First-principles data

VCl₂F₂ (space group P2/c) was studied in r²SCAN+U+rVV10, where its magnetization equals 0.12 T.
Within r2SCAN, ZrTiCu2 (space group P4/mmm) is found to have a magnetization of 0.31 T and a spin polarisation at the Fermi level of 7 %.
La₁₂YIn₃ (space group P4/mmm) was studied in r2SCAN, where its magnetization equals 0.011 T and its spin polarisation at the Fermi level equals 5 %.
Within r²SCAN+U+rVV10, RbVBrCl₄ (space group C2/m) is found to have a magnetization of 0.050 T.